First-principles data

Formula; Symmetry; Method; Result
SrAu2Sb2; P4/nmm; r²SCAN+rVV10; DOS at E_F with SOC 0.33 per eV per atom
Pr2Pt3Si5; Ibam; r2SCAN meta-GGA; DOS at E_F with SOC 0.20 per eV per atom
Ta3Ti2Ge3; P63/mcm; r2SCAN meta-GGA; DOS at E_F with SOC 0.73 per eV per atom
Pt2NiMo; I4/mmm; r2SCAN meta-GGA; DOS at E_F with SOC 0.70 per eV per atom
Bi2Cu4S5; R-3m; r2SCAN meta-GGA; DOS at E_F with SOC 0.41 per eV per atom
CuRhHfMg; F-43m; r2SCAN meta-GGA; "DOS at E_F with SOC 0.63 per eV per atom; atomisation energy per atom including spin-orbit effects 4.68 eV/atom"
ZnY2Sb4; P-4m2; r²SCAN+rVV10; DOS at E_F with SOC 0.31 per eV per atom
Ir4Cu2B3; Amm2; r2SCAN meta-GGA; "DOS at E_F with SOC 0.30 per eV per atom; atomisation energy per atom including spin-orbit effects 5.96 eV/atom"
WYC2; Pnma; r2SCAN meta-GGA; "DOS at E_F with SOC 0.29 per eV per atom; atomisation energy per atom including spin-orbit effects 7.10 eV/atom"
AuPtMgSc; F-43m; r2SCAN meta-GGA; DOS at E_F with SOC 0.42 per eV per atom
SnRh2La6; C2/m; r2SCAN meta-GGA; DOS at E_F with SOC 0.84 per eV per atom
IrZr6Ge2; P-62m; r2SCAN meta-GGA; DOS at E_F with SOC 1.08 per eV per atom